DFT results

WC run on Heusler ZrPd2Al in Fm-3m, #225, +3% biaxial strain in the (001) plane finished: lowest zone-center optical phonon frequency (negative if imaginary) = 63.54 cm⁻¹
HSEsol run on cobalt disilicide in I4/mcm, #140 finished: lowest zone-center optical phonon frequency (negative if imaginary) = 203.7 cm⁻¹
DFT-r2SCAN run on TiSSe, freestanding sheet, +4% uniaxial strain in its plane, at right angles to a shortest lattice vector finished: lowest zone-center optical phonon frequency (negative if imaginary) = 37.27 cm⁻¹
DFT-PBEsol run on KRbNa2S2 in P4mm, #99 finished: lowest zone-center optical phonon frequency (negative if imaginary) = 78.04 cm⁻¹, ε_∞ (isotropic average) = 3.648, zero-frequency electronic refractive index (directional average) = 1.910, Δn (n_e − n_o) = 0.006
DFT-r2SCAN run on CsK2Br3 in P-3m1 finished: lowest zone-center optical phonon frequency (negative if imaginary) = 46.97 cm⁻¹
SevenNet-l3i5+D3(BJ) (machine-learned potential) run on Ga2SeS in R3m, #160, +0.5% uniaxial strain along [1-100] finished: lowest zone-center optical phonon frequency (negative if imaginary) = 14.41 cm⁻¹
PET-OMat-S (machine-learned potential) run on Sr4Au2N in I4/mmm, #139 finished: lowest zone-center optical phonon frequency (negative if imaginary) = 40.34 cm⁻¹
DFT-r2SCAN run on wurtzite magnesium telluride, +4.5% shear strain between [11-20] and [0001] finished: lowest zone-center optical phonon frequency (negative if imaginary) = 41.89 cm⁻¹, average κ_L at 300 K = 15.32 W m-1 K-1, 300 K lattice thermal conductivity (LTC) transverse to the c axis = 14.72 W m-1 K-1, lattice thermal conductivity in the c direction at 300 K = 16.54 W m-1 K-1, mean phonon thermal conductivity κ_ph at 300 K, excluding phonon-isotope scattering = 16.22 W m-1 K-1
PET-OMAD-S (machine-learned potential) run on Cd2ZnS2Te in P3m1, #156 finished: lowest zone-center optical phonon frequency (negative if imaginary) = 31.65 cm⁻¹
rev-vdW-DF2 run on YInSe3 in R3m finished: lowest zone-center optical phonon frequency (negative if imaginary) = 29.21 cm⁻¹
DFT-r2SCAN run on Ir3WO8 in Immm, #71 finished: lowest zone-center optical phonon frequency (negative if imaginary) = 129.8 cm⁻¹
Stillinger-Weber (force field) run on Cd2Zn2SSe3 in P3m1, #156 finished: lowest zone-center optical phonon frequency (negative if imaginary) = 51.88 cm⁻¹
PET-OMat-S (machine-learned potential) run on Sc3Pt2 in P-3m1, #164 finished: lowest zone-center optical phonon frequency (negative if imaginary) = 89.10 cm⁻¹
DFT-PBEsol run on InGaNAs in Pm, #6 finished: lowest zone-center optical phonon frequency (negative if imaginary) = 38.24 cm⁻¹
DFT-PBEsol run on AgAlSnS4 in I-4 finished: lowest zone-center optical phonon frequency (negative if imaginary) = 58.06 cm⁻¹
DFT-r2SCAN run on Ir4Ga3Ge in P4/mmm, on the lattice of Co4Ga3Ge finished: lowest zone-center optical phonon frequency (negative if imaginary) = 86.80 cm⁻¹
DFT-PBEsol run on Al6Si5 in R-3c, on the lattice of Al6Ge5 finished: lowest zone-center optical phonon frequency (negative if imaginary) = 67.70 cm⁻¹
rev-vdW-DF2 run on LaIrZn in P-6m2, +2.4% uniaxial strain along [1-100] finished: lowest zone-center optical phonon frequency (negative if imaginary) = 66.16 cm⁻¹
DFT-r2SCAN run on Li2AuInCl6 in R3, #146 finished: lowest zone-center optical phonon frequency (negative if imaginary) = 41.96 cm⁻¹, ε_∞ (isotropic average) = 3.440, zero-frequency electronic refractive index (directional average) = 1.855
DFT-PBEsol run on Cs2HI in P4/mbm, #127, -0.5% biaxial strain in the (001) plane finished: lowest zone-center optical phonon frequency (negative if imaginary) = -27.15 cm⁻¹
DFT-r2SCAN run on NaBaAgGeSe4 in I-4 finished: lowest zone-center optical phonon frequency (negative if imaginary) = 31.85 cm⁻¹
DFT-r2SCAN run on Sr2IrCuN2 in Pmmm, on the lattice of Ca2IrCuN2 finished: lowest zone-center optical phonon frequency (negative if imaginary) = 85.42 cm⁻¹
DFT-PBEsol run on MgPd3Pt2 in P-3m1, #164, on the lattice of MgPd3Ag2 finished: lowest zone-center optical phonon frequency (negative if imaginary) = 79.46 cm⁻¹
DFT-r2SCAN run on SbAsN6 in R3 finished: lowest zone-center optical phonon frequency (negative if imaginary) = 131.3 cm⁻¹